Calculated properties

Formula & Symmetry & Method & Result \\
\hline
In12Sn3Bi & #123 & r2SCAN & conventional cell volume (Z = 1) 434.9 Å³; volume per atom 27.18 Å³ \\
Cd3ZnS3Se & Pm & CAM-B3LYP+SOC & unit cell volume 199.3 Å³; number of atoms in the cell 8; volume per atom 24.91 Å³ \\
C54 TiSi2 & Fddd & r2SCAN & volume of the conventional unit cell 335.1 Å³; number of formula units Z 8; volume per atom 13.96 Å³ \\
CsRb2Bi & #225 & PBEsol+D3(BJ) & conventional cell volume (16 atoms) 654.6 Å³ \\